First-principles data

## Ni5Ga2Sb [I4/mmm], (100) surface, 3.7 Å film
PBEsol+DMFT results
electronic specific-heat coefficient γ: 13.480 mJ/(mol K²)

## CaCo2GeP [I4mm]
DFT (r2SCAN) results
E_hull: 0.0 meV per atom
E_coh: 4.40 eV atom⁻¹
total DOS at the Fermi energy: 0.45 per eV per atom
bare Sommerfeld coefficient: 5.35 mJ/(mol K²)
density ρ: 5.79 g/cm³

## BaCaSn3 [Cmcm]
DFT (r2SCAN) results
E_hull: 58 meV per atom
E_coh: 3.44 eV atom⁻¹
total DOS at the Fermi energy: 0.31 per eV per atom
bare Sommerfeld coefficient: 3.65 mJ/(mol K²)
density ρ: 5.18 g/cm³
E_form (SOC): -0.662 eV atom⁻¹

## Ti2V2W3 [R-3m], (10-11) surface, 3.7 Å film
PBEsol+DMFT results
electronic specific-heat coefficient γ: 32.221 mJ/(mol K²)

## glassy Ta0.84Zr0.16O2.42
r2SCAN+rVV10 results
remark: a learned potential made the glass
vibrational contribution to the entropy at room temperature: 2.43 k_B per atom
zero-point vibrational energy: 71.4 meV per atom

## Ta3NbVN5 [P3m1]
PBEsol+DMFT results
electronic specific-heat coefficient γ: 1.30 mJ/(mol K²)

## RhAsTe [P213]
DFT (r2SCAN) results
lowest optical phonon frequency at Γ (imaginary shown as negative): 105.3 cm-1
isotropically averaged linear thermal expansion coefficient (TEC) at room temperature: 7.556 ppm/°C
macroscopic Grüneisen parameter at room temperature: 1.501
constant-pressure heat capacity at room temperature: 70.77 J/(mol K)
entropy (298.15 K): 92.04 J/(mol K)

## Ti3Rh2Si3 [Cmcm]
DFT (r2SCAN) results
E_hull: 53 meV per atom
E_coh: 5.78 eV atom⁻¹
total DOS at the Fermi energy: 0.66 per eV per atom
bare Sommerfeld coefficient: 12.48 mJ/(mol K²)
density ρ: 6.13 g/cm³

## NbFe2Pt3 [P4/mmm]
DFT (r2SCAN) results
E_hull: 50 meV per atom
E_coh: 5.93 eV atom⁻¹
total DOS at the Fermi energy: 0.46 per eV per atom
bare Sommerfeld coefficient: 6.54 mJ/(mol K²)
density ρ: 14.9 g/cm³
E_form (SOC): -0.450 eV atom⁻¹

## tetragonal PdO [P42/mmc]
DFT (r2SCAN) results
isotropically averaged linear thermal expansion coefficient (TEC) at room temperature: 5.099 ppm/°C
macroscopic Grüneisen parameter at room temperature: 1.045
constant-pressure heat capacity at room temperature: 38.48 J/(mol K)
entropy (298.15 K): 40.60 J/(mol K)
experiment: linear thermal expansion coefficient = 7.7 10⁻⁶/K (tetragonal, along c, 293 to 1023 K), heat capacity = 31.4 J/(mol K) (298 K), standard entropy = 39.3 J/(mol K) (298 K)

## YMoB4 [Pbam]
DFT (r2SCAN) results
heat capacity at constant volume (50 K): 6.6 J/(mol K)
heat capacity at constant volume (100 K): 28.2 J/(mol K)
heat capacity at constant volume (200 K): 68.4 J/(mol K)
heat capacity at constant volume (298 K): 97.2 J/(mol K)
heat capacity at constant volume (600 K): 132.0 J/(mol K)
heat capacity at constant volume (1000 K): 142.8 J/(mol K)

## chalcopyrite BeSiN2
PET-OMAD-S (machine-learned potential) results
lowest optical phonon frequency at Γ (imaginary shown as negative): 423.6 cm-1
isotropically averaged linear thermal expansion coefficient (TEC) at room temperature: 3.185 ppm/°C
macroscopic Grüneisen parameter at room temperature: 0.821
constant-pressure heat capacity at room temperature: 52.12 J/(mol K)
entropy (298.15 K): 30.256 J/(mol K)

## SrNiOS [P4/nmm]
DFT (r2SCAN) results
heat capacity at constant volume (50 K): 22.4 J/(mol K)
heat capacity at constant volume (100 K): 51.6 J/(mol K)
heat capacity at constant volume (200 K): 80.4 J/(mol K)
heat capacity at constant volume (298 K): 90.0 J/(mol K)
heat capacity at constant volume (600 K): 97.2 J/(mol K)
heat capacity at constant volume (1000 K): 98.8 J/(mol K)

## Au2ZrGa [I4/mmm]
DFT (r2SCAN) results
E_hull: 90 meV per atom
E_coh: 4.31 eV atom⁻¹
total DOS at the Fermi energy: 0.46 per eV per atom
bare Sommerfeld coefficient: 4.28 mJ/(mol K²)
density ρ: 12.68 g/cm³
E_form (SOC): -0.486 eV atom⁻¹

## VCoAs [Pnma], double counting: fixed, bands: r2scan, kelvin: 600
r2SCAN+DMFT at 600 K with a fixed double counting results
minimum of the magnetic-ion character at the VBM and at the CBM (DMFT, 0 if gapless or if the gap is set by a wide band): 0.00 %
electronic heat capacity coefficient by DMFT: 14.7 mJ/(mol K²)

## Li3SmSb2 [P-3m1]
DFT (r2SCAN) results
heat capacity at constant volume (50 K): 44.4 J/(mol K)
heat capacity at constant volume (100 K): 85.2 J/(mol K)
heat capacity at constant volume (200 K): 122.4 J/(mol K)
heat capacity at constant volume (298 K): 135.6 J/(mol K)
heat capacity at constant volume (600 K): 145.8 J/(mol K)
heat capacity at constant volume (1000 K): 148.2 J/(mol K)

## Y2PtGeSi [C2/m]
DFT (r2SCAN) results
E_hull: 25 meV per atom
E_coh: 5.63 eV atom⁻¹
total DOS at the Fermi energy: 0.54 per eV per atom
bare Sommerfeld coefficient: 6.40 mJ/(mol K²)
density ρ: 7.73 g/cm³
E_form (SOC): -1.135 eV atom⁻¹

## LaThVN4 [Cmcm]
DFT (r2SCAN) results
E_hull: 16 meV per atom
E_coh: 6.37 eV atom⁻¹
total DOS at the Fermi energy: 0.08 per eV per atom
bare Sommerfeld coefficient: 1.40 mJ/(mol K²)
density ρ: 8.38 g/cm³
E_form (SOC): -1.554 eV atom⁻¹

## ordered Ba1.5Ca0.5Pd [C2/m]
r2SCAN+rVV10 results
E_hull: 46 meV per atom
E_coh: 3.36 eV atom⁻¹
total DOS at the Fermi energy: 0.44 per eV per atom
bare Sommerfeld coefficient: 3.09 mJ/(mol K²)
density ρ: 4.47 g/cm³

## Zr6CoAs2 [P-62m]
DFT (r2SCAN) results
heat capacity at constant volume (50 K): 56.7 J/(mol K)
heat capacity at constant volume (100 K): 145.8 J/(mol K)
heat capacity at constant volume (200 K): 199.8 J/(mol K)
heat capacity at constant volume (298 K): 212.4 J/(mol K)
heat capacity at constant volume (600 K): 221.4 J/(mol K)
heat capacity at constant volume (1000 K): 223.2 J/(mol K)

## TiAgInSn [Pmmm], on the lattice of ZrAgInSn
PBEsol+DMFT results
electronic specific-heat coefficient γ: 6.624 mJ/(mol K²)

## SrCdO2 [R-3m]
DFT (PBEsol) results
lowest optical phonon frequency at Γ (imaginary shown as negative): 97.40 cm-1
isotropically averaged linear thermal expansion coefficient (TEC) at room temperature: 13.20 ppm/°C
linear thermal expansion coefficient perpendicular to the c axis at room temperature: 12.04 ppm/°C
linear expansion coefficient α∥c at room temperature: 15.54 ppm/°C
macroscopic Grüneisen parameter at room temperature: 1.793
constant-pressure heat capacity at room temperature: 90.84 J/(mol K)

## Li2FeF5 [C2/c]
r2SCAN+U results
heat capacity at constant volume (50 K): 22.4 J/(mol K)
heat capacity at constant volume (100 K): 69.6 J/(mol K)
heat capacity at constant volume (200 K): 135.2 J/(mol K)
heat capacity at constant volume (298 K): 164.0 J/(mol K)
heat capacity at constant volume (600 K): 189.6 J/(mol K)
heat capacity at constant volume (1000 K): 196.0 J/(mol K)

## Sc3Ti3FeSb2 [P-62m]
PBEsol+DMFT results
electronic specific-heat coefficient γ: 47.565 mJ/(mol K²)